Simulation summary

With r2SCAN+rVV10, we obtain for C6H3Cl2OTl (space group No. 14) a single-crystal elastic constant C44 of 7.4 GPa, a single-crystal elastic constant C55 of 6.6 GPa, a single-crystal elastic constant C66 of 4.4 GPa, a single-crystal elastic constant C15 of 0.3 GPa, a single-crystal elastic constant C25 of -0.4 GPa and a single-crystal elastic constant C35 of 1.4 GPa.
With DFT-r2SCAN, we obtain for Cu2MnGeTe2S2 (space group C2) a single-crystal elastic constant C11 of 93.5 GPa, a single-crystal elastic constant C12 of 50.8 GPa, a single-crystal elastic constant C13 of 40.7 GPa, a single-crystal elastic constant C22 of 82.3 GPa, a single-crystal elastic constant C23 of 54.0 GPa and a single-crystal elastic constant C33 of 95.1 GPa.
With DFT-r2SCAN, we obtain for HgCo(SCN)4 (space group I-4) a single-crystal elastic constant C16 of -0.7 GPa.
With r2SCAN+U, we obtain for RbFe(SO4)2 (space group No. 147) a single-crystal elastic constant C15 of -0.9 GPa.
With DFT-r2SCAN, we obtain for intermetallic Y2Ni2Ag (space group No. 127) a single-crystal elastic constant C11 of 118 GPa, a single-crystal elastic constant C12 of 69.3 GPa, a single-crystal elastic constant C13 of 70.8 GPa, a single-crystal elastic constant C33 of 119 GPa, a single-crystal elastic constant C44 of 38.1 GPa and a single-crystal elastic constant C66 of 35.2 GPa.
With r2SCAN+rVV10, we obtain for Ag2CdGeTeSe3 (space group No. 8) a single-crystal elastic constant C44 of 18.5 GPa, a single-crystal elastic constant C55 of 15.8 GPa, a single-crystal elastic constant C66 of 7.5 GPa, a single-crystal elastic constant C15 of 3.2 GPa, a single-crystal elastic constant C25 of 4.1 GPa and a single-crystal elastic constant C35 of 4.7 GPa.
With r2SCAN+U, we obtain for Sr2La2Cu3FeO10 (space group No. 55) a single-crystal elastic constant C44 of 78.3 GPa, a single-crystal elastic constant C55 of 83.3 GPa and a single-crystal elastic constant C66 of 73.4 GPa.
Calculations on bismuth copper sulfide (Bi5CuS8) (space group No. 5) with DFT-r2SCAN yield a single-crystal elastic constant C46 of -4.5 GPa.
With DFT-r2SCAN, we obtain for intermetallic La3Co2Sn3 (space group No. 12) a single-crystal elastic constant C46 of -4.0 GPa.
Calculations on Ba2P2TeO9 (space group No. 2) with DFT-r2SCAN yield a single-crystal elastic constant C24 of 6.6 GPa, a single-crystal elastic constant C25 of 3.2 GPa, a single-crystal elastic constant C26 of 5.7 GPa, a single-crystal elastic constant C34 of -15.7 GPa, a single-crystal elastic constant C35 of 3.9 GPa and a single-crystal elastic constant C36 of -4.6 GPa.
With DFT-r2SCAN, we obtain for magnesium zinc sulfide (MgZnS2) (space group No. 26) a single-crystal elastic constant C11 of 106 GPa, a single-crystal elastic constant C12 of 52.3 GPa, a single-crystal elastic constant C13 of 43.1 GPa, a single-crystal elastic constant C22 of 106 GPa, a single-crystal elastic constant C23 of 46.8 GPa and a single-crystal elastic constant C33 of 116 GPa.
With r2SCAN+U, we obtain for MnIrAsO6 (space group No. 163) a single-crystal elastic constant C11 of 320 GPa, a single-crystal elastic constant C12 of 140 GPa, a single-crystal elastic constant C13 of 61.4 GPa, a single-crystal elastic constant C33 of 138 GPa, a single-crystal elastic constant C44 of 53.5 GPa and a single-crystal elastic constant C15 of -5.7 GPa.